[DFT (r2SCAN)] strontium rhodium carbide (SrRhC2) (space group P4_1): N(EF) = 0.32 per eV per atom
[HSE06 + spin-orbit coupling] Ga3PTe3 (space group Cm), mobile holes (h⁺): thermoelectric power at 300 K and a carrier density of 1e+18 cm⁻³ = 439 μV K⁻¹, thermoelectric power at 300 K and a carrier density of 1e+19 cm⁻³ = 250 μV K⁻¹, thermoelectric power at 300 K and a carrier density of 1e+20 cm⁻³ = 109 μV K⁻¹, thermoelectric power at 300 K and a carrier density of 1e+21 cm⁻³ = 23 μV K⁻¹
[hybrid DFT (HSE06)] lanthanum hafnium oxide (La2HfO5) (space group Pnma), temperature: 300: component of the lattice thermal conductivity tensor along c at 300 K (DFT-HSE06, BTE) = 3.75 W/m·K
[PET-MAD-S 1.6+D3(BJ) (machine-learned potential)] LuHTeSe (space group Pm), on the lattice of YHTeSe (remark: without LO-TO splitting): highest optical phonon frequency at Γ = 2380 cm-1